LiRh$_2$Ga (space group Fm-3m, No. 225)
functional: GGA-PBEsol
unit cell volume: 201.9 Å³
number of formula units Z: 4

RbAgPS$_3$ (space group P-1, No. 2)
functional: r²SCAN
unit cell volume: 643.9 Å³
number of formula units Z: 4

Au$_2$Ti (space group Cmcm, No. 63)
functional: EAM (force field)
unit cell volume: 211.9 Å³
number of atoms in the cell: 12
volume per atom: 17.66 Å³

MgB$_2$C$_2$ (space group Pnnm, No. 58)
functional: HSE
unit cell volume (10 atoms): 91.80 Å³
volume per atom: 9.180 Å³

HfV2O6 (space group C2/m)
functional: HSE
unit cell volume: 245.3 Å³
number of atoms in the cell: 18
volume per atom: 13.63 Å³

BaSnP2Se8 (space group P-3)
functional: r2SCAN+rVV10
unit cell volume (12 atoms): 316.4 Å³
volume per atom: 26.37 Å³

AgCuAl$_2$ (space group R3m, No. 160)
functional: DFT-LDA
unit cell volume (hexagonal axes): 173.5 Å³
number of formula units Z: 3

CdSnS$_2$ (space group P4mm, No. 99)
functional: rev-vdW-DF2
unit cell volume: 97.00 Å³
number of formula units Z: 1

Ca$_2$MgPt$_2$Sn$_3$ (space group Cm, No. 8)
functional: r²SCAN
unit cell volume: 360.0 Å³
number of formula units Z: 2

W$_2$Ta$_2$C$_3$ (space group C2/m, No. 12)
functional: MACE-MPA-0 (machine-learned potential)
unit cell volume (14 atoms): 166.7 Å³

Mo$_2$Ru (space group P-3m1, No. 164)
functional: r2SCAN+rVV10
unit cell volume (6 atoms): 89.59 Å³

BeMn$_2$O$_3$ (space group Imm2, No. 44)
functional: r2SCAN+rVV10
remark: not the ground state
unit cell volume: 129.4 Å³
number of formula units Z: 2
volume per atom: 10.79 Å³

In$_3$Al$_2$P$_3$As$_2$ (space group Cm, No. 8)
functional: AM05
unit cell volume: 494.9 Å³
number of formula units Z: 2
volume per atom: 24.74 Å³

Ca3PCl3 (space group Pm-3m)
functional: SCAN
unit cell volume (Z = 1): 182.0 Å³
volume per atom: 26.01 Å³

C$_2$H$_9$N$_5$O$_7$ (space group P-1, No. 2)
functional: rVV10
unit cell volume: 387.7 Å³
number of atoms in the cell: 46

V3Ag4 (space group P6/mmm)
functional: r²SCAN
unit cell volume: 108.3 Å³
number of atoms in the cell: 7

Na$_2$ZnMnO$_4$ (space group P-6m2, No. 187)
functional: GGA-PBE
unit cell volume (8 atoms): 105.5 Å³
volume per atom: 13.19 Å³

Y$_5$Sb$_3$ (space group P6$_3$/mcm, No. 193)
functional: r²SCAN
unit cell volume: 442.6 Å³
number of formula units Z: 2

Tm$_8$CoIn$_3$ (space group P6$_3$mc, No. 186)
functional: r²SCAN
unit cell volume: 615.4 Å³
number of atoms in the cell: 24

GaMgBi$_2$ (space group P4/mmm, No. 123)
functional: BEEF-vdW
unit cell volume (Z = 1): 110.9 Å³

Ge$_2$SeBr$_2$ (space group Pmn2$_1$, No. 31)
functional: r2SCAN+rVV10
unit cell volume (10 atoms): 279.0 Å³
volume per atom: 27.90 Å³

Sc$_2$GeSe$_5$ (space group Imm2, No. 44)
functional: r2SCAN+rVV10
unit cell volume (16 atoms): 391.8 Å³

W$_3$VSe$_6$Te$_2$ (space group Pmm2, No. 25)
functional: PBE+D3(BJ)
unit cell volume (Z = 1): 248.3 Å³

Ta$_5$Nb (space group P2/m, No. 10)
functional: PET-MAD-S 1.6 (machine-learned potential)
unit cell volume (6 atoms): 109.1 Å³

MgCd2ZnO4 (space group Pmm2)
functional: GGA-PBEsol
unit cell volume (8 atoms): 110.5 Å³
volume per atom: 13.81 Å³

CdZnMn$_2$O$_4$ (space group I-4, No. 82)
functional: r2SCAN+U
unit cell volume: 217.1 Å³
number of formula units Z: 2

potassium plumbate (K$_2$PbO$_3$) (space group Cmcm, No. 63)
functional: GGA-PBE
unit cell volume: 478.8 Å³
number of atoms in the cell: 24

DyYbMg4Cd2 (space group P-4m2)
functional: r²SCAN
unit cell volume: 186.9 Å³
number of atoms in the cell: 8

BiScOS2 (space group P4/nmm)
functional: MS0
unit cell volume (Z = 2): 194.9 Å³
volume per atom: 19.49 Å³

Zr2WSi2 (space group P4/mbm)
functional: HSE
unit cell volume: 168.7 Å³
number of atoms in the cell: 10

platinum ditelluride (PtTe$_2$) (space group Pa-3, No. 205)
functional: PET-MAD-S 1.6 (machine-learned potential)
unit cell volume: 298.3 Å³
number of formula units Z: 4

YAuRu2O6 (space group Cmcm)
functional: r²SCAN
unit cell volume: 506.0 Å³
number of atoms in the cell: 40
volume per atom: 12.65 Å³